| formula | space group | method | result |
|---|---|---|---|
| AcNi2Al3 | Cmcm | PBE | unit cell volume (24 atoms) 428.6 Å³ |
| WMoSTe3 | P-3m1 | rev-vdW-DF2 | cell volume V 280.6 Å³; number of atoms in the cell 12; volume per atom 23.38 Å³ |
| ScMoSbO6 | C2/c | r²SCAN+rVV10 | cell volume V (Z = 8) 913.0 Å³ |
| VCr2 | Fd-3m | r2SCAN | unit cell volume 296.0 Å³; number of formula units Z 8; volume per atom 12.33 Å³ |